First-principles data

| Formula | Symmetry | System | Theory | Remark | Result |
|---|---|---|---|---|---|
| YPd$_{3}$Ge$_{2}$ | No. 194 | - | DFT-r2SCAN | - | Ge 4p orbital occupancy per atom 2.9; occupied Ge 4p band center relative to the Fermi level -3.51 eV |
| ordered Ge$_{0.25}$Si$_{0.75}$ | No. 115 | - | DFT-r2SCAN | - | max. polar LO freq. 495 cm-1 |
| Y$_{3}$Pd$_{2}$Mg$_{7}$ | No. 166 | - | DFT-r2SCAN | - | formation enthalpy -0.31 eV/atom |
| Ba$_{4}$GaN | No. 12 | - | r²SCAN+rVV10 | - | Ga quadrupolar asymmetry parameter η$_{Q}$ 0.90; N quadrupolar asymmetry parameter η$_{Q}$ 0.65 |
| Cr$_{3}$SCl$_{7}$ | No. 156 | - | r²SCAN+U+rVV10 shifted to the HSE06 gap | - | direct absorption edge (α = 1 μm⁻¹) 3.33 eV; calculated blueshift of the absorption onset from the bandgap 0.14 eV; direct absorption edge (α = 10 μm⁻¹) 3.41 eV; linear absorption coefficient (direct transitions, 589 nm) 0.00 per μm; ideal solar cell efficiency η (thickness L = 0.5 μm, direct absorption) 2.0 % |
| In$_{2}$AlN$_{3}$ | No. 119 | under biaxial strain of +1.5% in the (001) plane | DFT-HSE06 | - | calculated electronic band gap 1.53 eV |
| VMoIr$_{2}$ | No. 123 | - | DFT-r2SCAN | - | real part of the dielectric function at 633 nm 6.9; ε$_{2}$ at 633 nm 35 |
| C$_{12}$H$_{8}$Cl$_{2}$CoN$_{4}$S$_{2}$ | No. 2 | - | r²SCAN+rVV10 | - | E$_{hull}$ 341 meV per atom; E$_{coh}$ 4.98 eV/atom; ρ 1.85 g/cm³ |
| KLiHgF$_{6}$ | No. 149 | - | DFT-HSE06 | without LO-TO splitting | highest-frequency Γ mode without LO–TO splitting 466 cm-1 |
| MgNb2O6 | P42/mnm | (001) surface, ending in half a plane of MgO2 over NbO2, from the bulk band edges | DFT-r2SCAN | - | surface ionization potential (IP) 5.91 eV |
| Cu2HgSnSe4 | Pmn21 | (110) surface, ending in Se over Hg | r²SCAN+rVV10 | - | E$_{surf}$ 0.34 J m-2 |
| C17H13NO5 | P-1 | - | DFT-HSE06 | - | calculated E$_{g}$ (direct) 2.81 eV; calculated energy gap including spin-orbit interaction 2.74 eV |